Simulation summary

At the MACE-MPA-0 (machine-learned potential) level, ScInGa₂S₆ [No. 44] shows a unit cell volume of 883.9 Å³ and a number of formula units Z of 4.
According to DFT-PBEsol, CdSnO₃ [No. 63] has a unit cell volume (20 atoms) of 240.5 Å³.
At the r2SCAN+rVV10 level, LaBi₂O₄I [No. 123] shows a unit cell volume of 154.2 Å³, a number of atoms in the cell of 8 and a volume per atom of 19.28 Å³.
At the BEEF-vdW level, SrCaMg4Zn2Sn2 [Amm2] shows a unit cell volume of 519.2 Å³ and a number of formula units Z of 2.
According to DFT (r2SCAN), TiMnGe [No. 189] has a volume of the unit cell of 137.2 Å³, a number of atoms in the cell of 9 and a volume per atom of 15.25 Å³.
At the r2SCAN+rVV10 level, PuH₂Cl [No. 166] shows a volume of the conventional unit cell (hexagonal axes) of 368.4 Å³, a number of atoms in the cell of 24 and a volume per atom of 15.35 Å³.
According to PET-OMAD-S (machine-learned potential), AlGaN2 [R-3m] has a unit-cell volume (hexagonal axes, 12 atoms) of 106.2 Å³.
At the DFT-PBEsol level, Sc₃Ga₂AlN₆ [No. 8] shows a cell volume (Z = 2) of 297.8 Å³.
According to DFT-PBE, Ta₂NbSb [No. 40] has a unit cell volume of 297.1 Å³, a number of formula units Z of 4 and a volume per atom of 18.57 Å³.
At the MACE-MPA-0 (machine-learned potential) level, ZrSi₄Ge₅ [No. 160] shows a cell volume (hexagonal axes, Z = 3) of 684.9 Å³.
According to DFT (LDA), C15 TaV₂ [No. 227] has a volume of the unit cell of 340.2 Å³, a number of atoms in the cell of 24 and a volume per atom of 14.18 Å³.
At the PET-MAD-S 1.6 (machine-learned potential) level, AuGaSe₂ [No. 156] shows a unit cell volume of 102.0 Å³ and a number of formula units Z of 1.
At the DFT (r2SCAN) level, KAsO₃ [No. 60] shows a unit-cell volume (40 atoms) of 641.6 Å³.
At the DFT-PBEsol level, CaCePd₂As₂ [No. 58] shows a unit-cell volume (12 atoms) of 243.2 Å³.
According to DFT (r2SCAN), 15R-ZnS has a volume of the unit cell (hexagonal axes, 30 atoms) of 587.4 Å³ and a volume per atom of 19.58 Å³.
According to DFT (r2SCAN), MgHfIn [No. 194] has a volume of the unit cell of 126.2 Å³ and a number of formula units Z of 2.
At the DFT (LDA) level, TaCo₂Ag [No. 123] shows a unit cell volume (Z = 1) of 51.17 Å³.
According to hybrid DFT (HSE06), cubic perovskite BaSiO₃ [No. 221] has a unit cell volume of 53.78 Å³ and a number of formula units Z of 1.
According to DFT (r2SCAN), YIr₃P₂ [No. 12] has a cell volume V (Z = 6) of 564.5 Å³ and a volume per atom of 15.68 Å³.
According to DFT (r2SCAN), Li3Fe4P4 [P4mm] has a cell volume of 167.6 Å³ and a number of formula units Z of 1.
At the DFT-PBE level, ordered Sc₀.₇₅Al₀.₂₅N [No. 6] shows a volume of the unit cell (8 atoms) of 102.4 Å³.
At the DFT (r2SCAN) level, diopside (CaMgSi2O6) [C2/c] shows a unit cell volume of 439.6 Å³ and a number of formula units Z of 4.
According to DFT-PBEsol, Si₄CSn₃ [No. 8] has a cell volume V (Z = 2) of 342.1 Å³.
According to PW91, fcc Ni has a unit-cell volume (4 atoms) of 43.57 Å³.
According to rVV10, Ba2IrNi [R3m] has a cell volume (hexagonal axes) of 408.4 Å³ and a number of formula units Z of 3.
According to SevenNet-l3i5 (machine-learned potential), AlScN2 [P4/mmm] has a unit cell volume (4 atoms) of 40.80 Å³ and a volume per atom of 10.20 Å³.
At the DFT (r2SCAN) level, Pt₃HgZn₂ [No. 123] shows a cell volume of 91.80 Å³, a number of atoms in the cell of 6 and a volume per atom of 15.30 Å³.
According to SCAN, Ge₃SeTe₂ [No. 12] has a cell volume V (24 atoms) of 594.8 Å³.
According to MACE-MPA-0 (machine-learned potential), Ba2LuNbO6 [Fm-3m] has a unit cell volume (40 atoms) of 604.1 Å³ and a volume per atom of 15.10 Å³.
According to vdW-DF-cx, Lu2O3 [Ia-3] has a volume of the conventional unit cell of 1101 Å³ and a number of formula units Z of 16.
At the MACE-MPA-0+D3(BJ) (machine-learned potential) level, ε-Lu₂S₃ shows a conventional cell volume (hexagonal axes, 30 atoms) of 688.6 Å³.
According to DFT-PBEsol, Y₂Mn₂CoCuGe₄ [No. 21] has a unit cell volume of 324.4 Å³ and a number of atoms in the cell of 20.